First-principles data

crystal, symmetry, functional, E above hull [meV per atom], E_coh [eV/atom], N(EF) [per eV per atom], Sommerfeld constant without mass enhancement [mJ/(mol K²)], ρ_calc [g/cm3]
calcium palladium aluminum germanide (Ca2Pd4AlGe3), P-4m2, r²SCAN, 60, 4.33, 0.48, 11.2, 6.69
CuTi2Se4, C2/m, r²SCAN, 41, 4.41, 0.53, 8.75, 5.75